DFT results

## Na<sub>3</sub>CrPu<sub>2</sub>Se<sub>6</sub> [C2/m]
DFT (r2SCAN) results
volume of the unit cell: 600.2 Å³
number of atoms in the cell: 24

## MoO<sub>3</sub> [P6/mmm]
PET-OMAD-S (machine-learned potential) results
unit cell volume: 179.0 Å³
number of atoms in the cell: 12
volume per atom: 14.92 Å³

## Ti<sub>4</sub>AgSi<sub>4</sub> [C2/m]
DFT (r2SCAN) results
unit cell volume: 274.3 Å³
number of atoms in the cell: 18

## CaSbO<sub>2</sub>I [P2<sub>1</sub>/m]
DFT (r2SCAN) results
unit-cell volume (Z = 2): 222.3 Å³

## SrLaAlO<sub>4</sub> [C2/m]
DFT (r2SCAN) results
unit cell volume (Z = 4): 356.4 Å³

## LaYAl2O6 [R32]
LAK results
unit cell volume (hexagonal axes, Z = 3): 322.6 Å³
volume per atom: 10.75 Å³

## BaMg2Sb2 [P-3m1]
DFT (r2SCAN) results
volume of the conventional unit cell (Z = 1): 162.6 Å³
volume per atom: 32.52 Å³

## MgAgAs-type TiPtGe
PET-OMat-S (machine-learned potential) results
unit cell volume (12 atoms): 214.8 Å³
volume per atom: 17.90 Å³

## MgCd<sub>2</sub>V<sub>2</sub>O<sub>8</sub> [P2<sub>1</sub>/c]
DFT (r2SCAN) results
volume of the conventional unit cell (52 atoms): 727.0 Å³
volume per atom: 13.98 Å³

## LiSr<sub>2</sub>RuO<sub>6</sub> [I4/m]
WC results
remark: doubtful
volume of the unit cell (Z = 2): 236.1 Å³

## GeSc<sub>2</sub>Se<sub>2</sub>Te<sub>2</sub> [Imm2]
DFT-PBEsol results
conventional cell volume (Z = 2): 355.1 Å³
volume per atom: 25.36 Å³

## Li<sub>2</sub>O [Pnma]
PET-OMAD-S (machine-learned potential) results
volume of the conventional unit cell (12 atoms): 91.15 Å³

## Nb<sub>3</sub>V<sub>3</sub>Ir<sub>2</sub> [R32]
DFT (r2SCAN) results
unit-cell volume (hexagonal axes, Z = 3): 367.6 Å³

## A15 Nb<sub>3</sub>Ga [Pm-3n]
PET-OMAD-S (machine-learned potential) results
cell volume V: 134.4 Å³
number of atoms in the cell: 8

## Hf4ZrN5 [I4/mmm]
PET-MAD-S 1.6 (machine-learned potential) results
unit cell volume (20 atoms): 234.6 Å³

## K<sub>3</sub>NaNb<sub>4</sub>O<sub>12</sub> [Im-3m]
hybrid DFT (HSE06) results
volume of the conventional unit cell: 499.7 Å³
number of formula units Z: 2

## Ba<sub>2</sub>OsO<sub>4</sub> [I4/mmm]
r2SCAN+rVV10 results
unit cell volume (14 atoms): 212.5 Å³

## LiAl<sub>7</sub>Ti<sub>8</sub>N<sub>16</sub> [P-1]
DFT (r2SCAN) results
cell volume V: 285.8 Å³
number of formula units Z: 1
volume per atom: 8.930 Å³

## Zr<sub>2</sub>CrIr<sub>2</sub>CuGa<sub>2</sub> [P-4m2]
DFT-PBEsol results
volume of the unit cell: 121.3 Å³
number of atoms in the cell: 8

## TiFePt2 [I4/mmm]
DFT (r2SCAN) results
volume of the conventional unit cell (Z = 2): 115.5 Å³
volume per atom: 14.44 Å³

## MnNi<sub>4</sub>H<sub>3</sub> [Cm]
DFT (r2SCAN) results
conventional cell volume: 123.7 Å³
number of formula units Z: 2

## farringtonite Mg3(PO4)2 [P21/c]
DFT-PBE results
unit cell volume: 329.9 Å³
number of formula units Z: 2

## La<sub>2</sub>Ir<sub>2</sub>Zn [Immm]
PET-OMat-S (machine-learned potential) results
cell volume: 222.7 Å³
number of atoms in the cell: 10
volume per atom: 22.27 Å³

## CeScCdH<sub>7</sub> [P4/nmm]
r2SCAN+rVV10 results
conventional cell volume (Z = 2): 215.2 Å³
volume per atom: 10.76 Å³